{"compound": "TlAgO2", "space_group": "R-3m", "system": "Au replacing Ag, 6.25% Au", "method": "r²SCAN", "remark": "doubtful", "density of states within about 0.4 eV of the Fermi level [states/eV per atom]": 0.233}
{"compound": "MoInFeO6", "space_group": "P21", "method": "r2SCAN+U", "energy of formation [eV per atom]": -1.8}
{"compound": "CsCdNpSe3", "space_group": "Cmcm", "method": "r2SCAN+rVV10 shifted to the HSE06 gap", "refractive index at long wavelengths": 2.33, "electronic permittivity": 5.45, "refractive index at 589 nm": 2.66, "birefringence at long wavelengths": 0.236, "birefringence at 589 nm": 0.720, "onset of direct absorption at 1 per μm [eV]": 2.14}
{"compound": "Tl6SI4", "space_group": "P4/mnc", "method": "r2SCAN+rVV10", "electrons per atom (filled shells, Tl 6s)": 1.9, "band centre from the valence band top (filled shells, Tl 6s) [eV]": -4.40, "electrons per atom (filled shells, Tl 6p)": 1.0, "electrons per atom (filled shells, S 3p)": 4.6, "band centre from the valence band top (filled shells, S 3p) [eV]": -1.60, "electrons per atom (filled shells, I 5p)": 5.2}